DFT results

| crystal | symmetry | functional | static refractive index n(0) | ε_∞ | n(589 nm) | long-wavelength Δn | birefringence at 589 nm | Abbe value |
|---|---|---|---|---|---|---|---|---|
| C12H12CuN10O6 | P-1 | r²SCAN+rVV10 shifted to the HSE06 gap | 1.74 | 3.03 | 1.77 | 0.160 | 0.167 | 34 |